Simulation summary

According to DFT-PBEsol, Ti4Fe3RuAl8 in P-43m has a volume of the conventional unit cell of 216.1 Å³ and a number of formula units Z of 1.
According to DFT-PBE, cubic CuAg3I4 in #215 has a volume of the conventional unit cell (Z = 1) of 275.5 Å³.
At the DFT-r2SCAN level, monoclinic Ag5Fe3Al2S10 in #6 shows a volume of the conventional unit cell (Z = 1) of 419.8 Å³ and a volume per atom of 20.99 Å³.
At the DFT-r2SCAN level, MoRu2Ir2Al4 in P3m1 shows a volume of the conventional unit cell of 151.6 Å³, a number of atoms in the cell of 9 and a volume per atom of 16.85 Å³.
At the r2SCAN+rVV10 level, Mo3S7 in Cmcm shows a volume of the conventional unit cell of 798.8 Å³ and a number of formula units Z of 4.
At the DFT-r2SCAN level, orthorhombic Er2Pt in #62 shows a volume of the conventional unit cell of 287.2 Å³ and a number of atoms in the cell of 12.
According to DFT (LDA), trigonal MgCaPt2Al2 in #164 has a volume of the conventional unit cell (6 atoms) of 108.2 Å³.
At the DFT-PBEsol level, YSi2TaO8 in I-4m2 shows a volume of the conventional unit cell of 264.0 Å³ and a number of formula units Z of 2.
At the DFT-r2SCAN level, orthorhombic SrCaFe2O5 in #26 shows a volume of the conventional unit cell (36 atoms) of 465.5 Å³.
According to DFT-r2SCAN, tetragonal NaICl4 in #140 has a volume of the conventional unit cell (24 atoms) of 671.3 Å³ and a volume per atom of 27.97 Å³.
According to PET-MAD-S 1.6 (machine-learned potential), tetragonal GaAl2InN4 in #121 has a volume of the conventional unit cell of 188.8 Å³ and a number of atoms in the cell of 16.
According to r2SCAN+rVV10, Tl3NbTe4 in I-43m has a volume of the conventional unit cell (16 atoms) of 566.4 Å³.
At the DFT-r2SCAN level, CoNi4Pt3 in P4/mmm shows a volume of the conventional unit cell (8 atoms) of 100.2 Å³.
At the PET-OMAD-S (machine-learned potential) level, tetragonal Ca2ZnAs2 in #139 shows a volume of the conventional unit cell of 270.8 Å³, a number of atoms in the cell of 10 and a volume per atom of 27.08 Å³.
According to HISS, orthorhombic Ti2IrSi2 in #71 has a volume of the conventional unit cell of 144.0 Å³, a number of formula units Z of 2 and a volume per atom of 14.40 Å³.
According to N12, B-V2O5 has a volume of the conventional unit cell (Z = 4) of 284.3 Å³.
At the DFT-PBEsol level, tetragonal Fe2AlGe in #123 shows a volume of the conventional unit cell (Z = 1) of 45.42 Å³ and a volume per atom of 11.35 Å³.
According to DFT-r2SCAN, tetragonal Sc5InGa4 in #123 has a volume of the conventional unit cell of 194.0 Å³ and a number of atoms in the cell of 10.
At the DFT-r2SCAN level, monoclinic SrY2F8 in #12 shows a volume of the conventional unit cell of 290.4 Å³, a number of formula units Z of 2 and a volume per atom of 13.20 Å³.
According to MACE-MPA-0 (machine-learned potential), tetragonal Hf5Bi4 in #87 has a volume of the conventional unit cell (Z = 2) of 468.4 Å³.
At the DFT-PBEsol level, cubic CaSrMgMoO6 in #216 shows a volume of the conventional unit cell of 477.2 Å³ and a number of atoms in the cell of 40.
At the MACE-MPA-0 (machine-learned potential) level, monoclinic GaAl2As3 in #8 shows a volume of the conventional unit cell (Z = 2) of 281.8 Å³.
At the PET-MAD-S 1.6+D3(BJ) (machine-learned potential) level, H3CdSI3 in P1 shows a volume of the conventional unit cell of 224.5 Å³ and a number of formula units Z of 1.
According to r2SCAN+rVV10, tetragonal GdZnSi3 in #107 has a volume of the conventional unit cell (10 atoms) of 179.0 Å³.